Calculated properties

tetragonal W-Pt-Ag compound WPtAg (space group P4/nmm) / r2SCAN meta-GGA / heat of formation -0.12 eV/atom
ZnNi2IrO6 (space group R3), at 300 K / r2SCAN+U / third- to second-order force ratio F_3/F_2 in percent at classical thermal displacements 15 / four-phonon percentage of the total scattering rate of heat-carrying phonons 12 / percentage of lattice thermal conductivity from wave-like tunnelling 3
tetragonal Mn-Sn compound MnSn4 (space group I4/mmm) / r2SCAN+rVV10 / maximum atomic magnetic moment μ_max 3.68 μ_B / saturation magnetization 0.32 T / absolute DOS spin polarization at E_F 18 % / energy gain of the FM state over the most stable alternative spin configuration 29 meV per magnetic atom
glassy Nb28.57O71.43, V_O center, mean value for the sites sampled / HSE06 hybrid DFT (remark: this method failed its lab check; a learned potential made the glass; the carrier often lies away from the defect) / transition level (2+/0) above E_v 3.74 eV / transition level (2+/0) below E_c 0.57 eV
cubic lanthanum palladium telluride (La3Pd3Te4) (space group I-43d) / r2SCAN+rVV10 / per-atom electron population of the occupied Te(5s) states 1.7 / Te 5s-band center vs. E_F (occupied states) -12.90 eV / per-atom electron population of the occupied Te(5p) states 4.3 / Te 5p-band center vs. E_F (occupied states) -4.54 eV
monoclinic TaHf2S3Te3 (space group Cm) / rVV10 / V/N 26.5 Å³ per atom
orthorhombic scandium zinc tin oxide (Sc4ZnSnO) (space group Cmcm) / r2SCAN meta-GGA / reflectivity for light of wavelength 450 nm 42 % / reflectivity for light of wavelength 550 nm 47 % / reflectivity for light of wavelength 633 nm 49 % / reflectivity for light of wavelength 650 nm 49 %
orthorhombic C3H8ON2 (space group P21212) / r2SCAN+rVV10 / magnitude of C_Q(N) 4.72 MHz / highest ν_NQR(N) 3.88 MHz
hexagonal BN(0001)/trigonal BaZnO2(10-10) junction / r2SCAN+rVV10 / W_sep 0.591 J/m² / shortest nearest-neighbour distance across the interface 1.52 Å / dipole potential step across the interface 1.87 eV
monoclinic neodymium cobalt germanide (Nd2CoGe2) (space group C2/m) / r2SCAN meta-GGA / highest spin magnetic moment μ_spin in any atom-centred sphere with 4f moments left out 1.54 μ_B
LiAl(CO3)2·10H2O (space group P-1) / r2SCAN+rVV10 / V/N 7.5 Å³ per atom
tetragonal Ti-Pd-Zn-Ga compound TiPd4Zn2Ga (space group P4/mmm) / r2SCAN meta-GGA / Im ε_inter at ħω = 0.5 eV 41 / Im ε_inter at ħω = 0.75 eV 33 / Im ε_inter at ħω = 1 eV 23 / Im ε_inter at ħω = 1.25 eV 20 / Im ε_inter at ħω = 1.5 eV 17 / Im ε_inter at ħω = 2 eV 23
high-temperature Ba3YB3O9, (10-11) surface plane, half a plane of YO2 termination above 2 O / r2SCAN meta-GGA / surface energy per unit area 1.19 J/m²
MnPdF6 (space group R-3) / r2SCAN+U / EFG asymmetry (Mn) 0.02 / EFG asymmetry (F) 0.15
YCoGa5 (space group P4/mmm) / r2SCAN meta-GGA / TCR at 300 K 0.36 % per K / electrical resistivity at 77 K 2.4 μΩ-cm / 8 nm wire resistivity at 300 K along the best of three axes 25 μΩ-cm / 300 K current-weighted mean free path of conduction electrons 12 nm / Drude lifetime τ_D at T = 300 K 15 fs / electronic thermal conductivity κ_e at 300 K estimated using the Wiedemann-Franz law 50 W/m·K
rhombohedral copper molybdenum oxide (Cu3MoO6) (space group R3c) / r2SCAN meta-GGA / magnetic moment 0.10 μB/atom
trigonal Nb3SeBr7 (space group P3m1) / r2SCAN meta-GGA / r²SCAN energy gap without spin-orbit interaction 0.91 eV
monoclinic Mg-Pd-Au compound Mg2Pd3Au4 (space group C2/m) / r2SCAN meta-GGA / magnesium electric field gradient (V_zz) -0.41 ×10²¹ V/m² / EFG asymmetry (Mg) 0.70 / magnitude of C_Q(Mg) 1.98 MHz / highest ν_NQR(Mg) 0.551 MHz
Ni2RhGe (space group Fmmm) / r2SCAN meta-GGA / 400–700 nm absorption cross section per volume of a sphere in water in the small-particle limit 13 μm²/μm³ / 700–1350 nm absorption cross section per volume of a sphere in water in the small-particle limit 3.6 μm²/μm³
hexagonal Ba-Mg-Rh-Cu compound Ba4MgRh2Cu (space group P-6m2) / r2SCAN+rVV10 / per-atom electron population of the occupied Ba(5p) states 6.0 / Ba 5p-band center vs. E_F (occupied states) -14.14 eV / per-atom electron population of the occupied Rh(4d) states 9.0 / Rh 4d-band center vs. E_F (occupied states) -1.83 eV / per-atom electron population of the occupied Cu(3d) states 9.8 / Cu 3d-band center vs. E_F (occupied states) -2.85 eV
triclinic CuPbAsO4 (space group P-1) / r2SCAN meta-GGA / electron polaron coupling constant α 2.87 / polaron binding energy E_pol (electron) 102 meV / effective mass of the electron polaron 1.5 m_0 / hole–LO-phonon Fröhlich coupling α_h 8.00 / mean longitudinal optical phonon energy 34 meV
rhombohedral SrNiF6(11-20)/TiO2(100) (P42/mnm) junction / r2SCAN+rVV10 / W_sep 0.215 J/m² / shortest nearest-neighbour distance across the interface 2.36 Å / dipole potential step across the interface -0.190 eV
tetragonal tantalum selenide (Ta2Se) (space group P4/nmm), 2D form, 3 layers thick / r2SCAN+D3(BJ) / DOS near E_F (about ±0.2 eV) 0.617 states/eV per atom
monoclinic BiFe6O26P6 (space group Pm) / r2SCAN+U / per-atom electron population of the occupied P(3p) states 1.0 / P 3p-band center vs. E_F (occupied states) -5.29 eV / per-atom electron population of the occupied O(2p) states 5.1 / O 2p-band center vs. E_F (occupied states) -3.08 eV
ScNi3Zn9 (space group C2/m) / r2SCAN meta-GGA / Sc-3d N(E_F) per eV per Sc atom 1.26 / Ni-3d N(E_F) per eV per Ni atom 0.43 / Zn-3d N(E_F) per eV per Zn atom 0.009
KRuO3 (space group R-3) / r2SCAN meta-GGA / lattice constant a 5.373 Å / lattice parameter c 17.24 Å / theoretical density 4.348 g/cm^3 / mean nearest-neighbour (NN) spacing 2.087 Å / shortest bond length from Ru to its first coordination sphere 1.944 Å / longest Ru–X distance (X = first-shell neighbor) 1.946 Å
glassy Ge28Sb16Te29Se27 / r2SCAN+rVV10 (remark: a learned potential made the glass) / mean Born effective charge of germanium 2.24 e / mean Born effective charge of antimony 2.76 e / mean Born effective charge of selenium -2.10 e / mean Born effective charge of tellurium -1.67 e
HfPdCdAl (space group F-43m) / SCAN / heat of formation -0.45 eV/atom
monoclinic cobalt palladium carbide (CoPd5C2) (space group C2) / r2SCAN+rVV10 / V/N 12.3 Å³ per atom
orthorhombic holmium copper oxide (Ho2Cu2O5) (space group Pna21) / r2SCAN meta-GGA / bulk elastic modulus 136 GPa
monoclinic Cu3PSe3S (space group Cm) / an optimally tuned hybrid with spin-orbit coupling / computed E_g 1.10 eV
γ-titanium aluminide (space group P4/mmm) / r2SCAN, from the optical spectrum / Drude plasma frequency 4.23 eV